Calculated properties

[r2SCAN meta-GGA] AuEr2 in Pnma: stiffness coefficient c44 = 37.8 GPa, stiffness coefficient c55 = 14.5 GPa, stiffness coefficient c66 = 36.7 GPa
[r2SCAN meta-GGA] GaPb4Sb3O13 in R3m: 4p orbital population per Ga atom (occupied states) = 0.8, occupied Ga 4p band center relative to the valence band maximum = -3.83 eV, 5s orbital population per Sb atom (occupied states) = 0.7, occupied Sb 5s band center relative to the valence band maximum = -8.51 eV, 5p orbital population per Sb atom (occupied states) = 1.1, occupied Sb 5p band center relative to the valence band maximum = -5.10 eV
[DFT (PBEsol)] Pd3V in P63/mmc, +1.5% biaxial strain in the (0001) plane: net magnetic moment μ = 0.27 μ_B/atom
[HSE12s+SOC] CaAg4As2 in R-3m: calculated VBM–CBM gap = 0.00 eV